Calculated properties

According to DFT (r2SCAN), SrLu₂O₄ (space group Fd-3m) has a conduction-band Fröhlich electron–phonon coupling constant of 1.92, a polaron binding energy for electrons of 125 meV, an electron-polaron mass m_pol of 0.59 mₑ, a hole Fröhlich coupling constant of 4.38, an E_bind of the hole polaron of 297 meV and a hole effective mass including the polaron correction of 6.3 mₑ. According to DFT (r2SCAN), HfZrO₄ (space group P-4m2) has a conduction-band Fröhlich electron–phonon coupling constant of 2.90, a polaron binding energy for electrons of 190 meV, an electron-polaron mass m_pol of 1.9 mₑ and a mean polar LO phonon energy of 63 meV. At the r2SCAN+rVV10 and r2SCAN level, BiO(IO₃) (space group Pca2₁) shows a conduction-band Fröhlich electron–phonon coupling constant of 2.01, a polaron binding energy for electrons of 92 meV, an electron-polaron mass m_pol of 0.73 mₑ, a hole Fröhlich coupling constant of 6.09 and a mean polar LO phonon energy of 45 meV. According to DFT (r2SCAN), La6UO12 (space group R-3) has a conduction-band Fröhlich electron–phonon coupling constant of 14.8 and a mean polar LO phonon energy of 63 meV.